Simulation summary

Na$_{2}$O$_{7}$Si$_{2}$Sn [P$\bar{1}$] by DFT-r2SCAN => electron mass 24° off the [110] direction 0.45 m_0, effective electron mass at 16° to the ab-plane normal 0.46 m_0, electron mass 6° off the [1$\bar{1}$0] direction 0.50 m_0
Li$_{2}$Pb$_{3}$S$_{6}$U [C2/m] by DFT-r2SCAN => effective mass of electrons along the crystallographic b axis 6.7 m_0, electron effective mass m* along a direction tilted 8° from the reciprocal axis a* 9.5 m_0, electron effective mass m$_{e}$* at 8° from c 21 m_0
Ca$_{2}$PaSb$_{4}$Y [P2/m] by r2SCAN+rVV10 => electron mass 3° off the [101] direction 0.34 m_0, effective mass of electrons along the crystallographic b axis 0.37 m_0, electron mass 4° off the [10$\bar{1}$] direction 1.8 m_0
K$_{3}$NdO$_{8}$V$_{2}$ [P2$_{1}$/m] by DFT-r2SCAN => effective mass of electrons along the crystallographic b axis 7.1 m_0, c-axis electron effective mass 20 m_0